Simulation summary

We ran r2SCAN+SOC on IrPt₃ [Cmmm, orthorhombic] and found that its conventional cell volume is 120.2 Å³, its number of formula units Z is 2 and its volume per atom is 15.03 Å³.
We ran PET-OMat-S+D3(BJ) (machine-learned potential) on InGa3N4 [P-4m2] and found that its unit-cell volume is 99.89 Å³, its number of atoms in the cell is 8 and its volume per atom is 12.49 Å³.
When CdZn₅S₆ [Pmm2, orthorhombic] is calculated with GGA-PBEsol, the conventional cell volume (12 atoms) is 240.4 Å³.
When ZrTaN [P3m1] is calculated with r²SCAN, the unit cell volume is 43.98 Å³, the number of atoms in the cell is 3 and the volume per atom is 14.66 Å³.
We ran r²SCAN on BiSbP₆ [P2₁3, cubic] and found that its volume of the unit cell is 1120 Å³ and its number of atoms in the cell is 32.
We ran DFT-LDA on Sc₃GaO₆ [R3̄, rhombohedral] and found that its unit cell volume (hexagonal axes) is 648.8 Å³ and its number of formula units Z is 6.
When HfZrW₂N₄O₄ [P1, triclinic] is calculated with GGA-PBEsol, the unit-cell volume (12 atoms) is 129.9 Å³.
When Zr₃C₂ [P6₃/mmc, hexagonal] is calculated with PET-OMat-S (machine-learned potential), the cell volume V is 160.0 Å³ and the number of formula units Z is 2.
When ZnCdSeTe [Pmm2, orthorhombic] is calculated with GGA-PBEsol, the unit cell volume (4 atoms) is 112.0 Å³.
When LiAgGa₂Se₄ [I4̄, tetragonal] is calculated with HISS, the volume of the unit cell (Z = 2) is 382.4 Å³ and the volume per atom is 23.90 Å³.
We ran r2SCANh on K2TiSi3O9 [P63/m] and found that its unit cell volume is 393.0 Å³, its number of atoms in the cell is 30 and its volume per atom is 13.10 Å³.
When Pt2SeS [P-4m2] is calculated with HSE, the unit cell volume is 80.28 Å³, the number of formula units Z is 1 and the volume per atom is 20.07 Å³.
We ran r²SCAN on Hf₂ReZn [Fm3̄m, cubic] and found that its unit-cell volume is 282.9 Å³, its number of formula units Z is 4 and its volume per atom is 17.68 Å³.
When Ca₂MgH₆ [P3̄m1, trigonal] is calculated with WC, the unit cell volume (9 atoms) is 90.55 Å³.
When rock-salt TaC [Fm-3m] is calculated with HSE, the unit cell volume is 88.06 Å³ and the number of atoms in the cell is 8.
When L12 Pt₃Fe is calculated with DFT-LDA (remark: not the ground state), the unit cell volume is 55.85 Å³, the number of atoms in the cell is 4 and the volume per atom is 13.96 Å³.
When C₁₂H₆N₄O₂Zn [Pc, monoclinic] is calculated with r2SCAN+rVV10, the cell volume is 519.5 Å³ and the number of atoms in the cell is 50.
We ran r2SCAN+rVV10 on barium silicofluoride [R3̄m, rhombohedral] and found that its volume of the unit cell (hexagonal axes) is 307.2 Å³ and its number of atoms in the cell is 24.
When YZrSb₂ [R3̄m, rhombohedral] is calculated with GGA-PBEsol, the volume of the conventional unit cell (hexagonal axes, 12 atoms) is 313.1 Å³.
When lithium indium ditelluride [P3̄m1, trigonal] is calculated with GGA-PBEsol, the conventional cell volume (4 atoms) is 104.4 Å³ and the volume per atom is 26.11 Å³.
We ran r²SCAN on Mg3Sc4 [Fmmm] and found that its unit cell volume (28 atoms) is 666.7 Å³.
When Lu2ZnZrO6 [P21/c] is calculated with HSE, the unit cell volume (Z = 2) is 244.4 Å³.
When ZrNi [Pmma, orthorhombic] is calculated with r²SCAN, the unit cell volume (Z = 2) is 65.80 Å³ and the volume per atom is 16.45 Å³.
When chalcopyrite lithium aluminum ditelluride is calculated with PET-OMat-S+D3(BJ) (machine-learned potential), the unit cell volume (Z = 4) is 462.2 Å³.